First-principles data

Compound	Space group	Method	Result
Ag5SbTe4	Cmc21	r2SCAN+rVV10	volume of the conventional unit cell (Z = 4) 1074 Å³
rhombohedral Cd₂Zn₃SSe₄	R3m, rhombohedral	r²SCAN	unit cell volume (hexagonal axes) 732.2 Å³; number of atoms in the cell 30
TiBiFe2O6	R3	GGA-PBE	conventional cell volume (hexagonal axes, 30 atoms) 353.7 Å³
orthorhombic MoBr₂Cl	Fddd, orthorhombic	r2SCAN+U+rVV10	unit cell volume (64 atoms) 1781 Å³
Ag	-	LDA	cell volume 64.07 Å³; number of atoms in the cell 4; volume per atom 16.02 Å³
orthorhombic Zn₈SeTe₇	Pmm2, orthorhombic	SevenNet-0 (machine-learned potential)	volume of the conventional unit cell (16 atoms) 460.8 Å³
monoclinic Nb₂Te₂Se	P2₁/m, monoclinic	r2SCAN+rVV10	volume of the conventional unit cell (Z = 2) 231.9 Å³; volume per atom 23.19 Å³
Y6SiTe3S2	C2/m	GGA-PBEsol	unit cell volume (Z = 2) 594.7 Å³
hexagonal TiBe₂	P6/mmm, hexagonal	r2SCAN+rVV10	unit-cell volume 33.96 Å³; number of formula units Z 1
tetragonal MgLa₄HgSe₈	I4̄, tetragonal	PET-MAD-S 1.6 (machine-learned potential)	conventional cell volume 742.8 Å³; number of atoms in the cell 28
orthorhombic TiTaGe₂	Pmmm, orthorhombic	r²SCAN	unit cell volume 64.68 Å³; number of formula units Z 1; volume per atom 16.17 Å³
GeSi6C	P3m1	r²SCAN	cell volume (Z = 1) 143.1 Å³
rhombohedral CuInSn₂SiN₄	R3m, rhombohedral	r2SCAN+rVV10	volume of the unit cell (hexagonal axes) 439.0 Å³; number of atoms in the cell 27; volume per atom 16.26 Å³
triclinic Zn₃CdP₈	P1, triclinic	SevenNet-0 (machine-learned potential)	cell volume V 252.7 Å³; number of formula units Z 1
rhombohedral CaMgZnWO₆	R3, rhombohedral	GGA-PBEsol	cell volume (hexagonal axes) 344.0 Å³; number of atoms in the cell 30; volume per atom 11.47 Å³
orthorhombic MgZr₂Zn₂	Cmmm, orthorhombic	r²SCAN	volume of the conventional unit cell 191.3 Å³; number of formula units Z 2; volume per atom 19.13 Å³
orthorhombic TaNbNi₂Si₂	Pmn2₁, orthorhombic	WC	cell volume 159.0 Å³; number of formula units Z 2
tetragonal Cs₄Cu₃AgPo₄	I4̄2m, tetragonal	r²SCAN	volume of the unit cell 856.3 Å³; number of formula units Z 2
hexagonal InAlS₃	P6₃/mmc, hexagonal	PBE+D3(BJ)	conventional cell volume (Z = 2) 205.3 Å³
monoclinic KSi₂P₃	C2/c, monoclinic	r2SCAN+D4	unit cell volume (Z = 16) 2142 Å³
hexagonal La₇Ni₃	P6₃mc, hexagonal	PET-OMAD-S (machine-learned potential)	conventional cell volume (Z = 2) 527.5 Å³
tetragonal Cd₃SnTe₄	I4̄2m, tetragonal	mBEEF	unit-cell volume 608.8 Å³; number of formula units Z 2
cubic CaMgZnAl	F4̄3m, cubic	LAK	unit cell volume 342.2 Å³; number of atoms in the cell 16; volume per atom 21.39 Å³
fcc Ac	-	CHGNet 0.3.0 (machine-learned potential)	unit cell volume (4 atoms) 181.8 Å³
Heusler GdAu₂In	-	GGA-PBEsol	unit cell volume 332.3 Å³; number of atoms in the cell 16
tetragonal BeCdO₂	I4̄2d, tetragonal	r2SCAN+D3(BJ)-ATM	volume of the conventional unit cell 164.3 Å³; number of formula units Z 4
tetragonal Ag₁₅CuNbP₁₅N₃₂	I4̄, tetragonal	r2SCANh	unit cell volume (Z = 2) 1421 Å³
YRhPtAu	Pmmm	GGA-PBEsol	cell volume V 67.95 Å³; number of atoms in the cell 4; volume per atom 16.99 Å³
orthorhombic Ti₅Cu	Cmmm, orthorhombic	EAM (force field)	volume of the unit cell (12 atoms) 202.5 Å³; volume per atom 16.87 Å³
monoclinic BaIn₂Te₂Se₂	C2, monoclinic	MACE-MPA-0 (machine-learned potential)	cell volume 510.2 Å³; number of formula units Z 2; volume per atom 36.44 Å³
hexagonal VIr₃	P6₃/mmc, hexagonal	PET-OMat-S (machine-learned potential)	conventional cell volume (Z = 2) 112.7 Å³
Fe2Ir	Cmcm	r²SCAN	unit-cell volume (Z = 4) 156.5 Å³